First-principles data

rhombohedral Ga4B6O15 (R3), at T = 300 K
functional: DFT-r2SCAN
median free path (heat carriers): 62 nm
median speed (heat carriers): 3.8 km/s
median lifetime (heat carriers): 14 ps

tetragonal PtAgAu2 (P4/mmm)
functional: DFT-r2SCAN
states at the Fermi level per eV per atom of its element (Pt 5d): 0.46
states at the Fermi level per eV per atom of its element (Ag 4d): 0.056
states at the Fermi level per eV per atom of its element (Au 5d): 0.16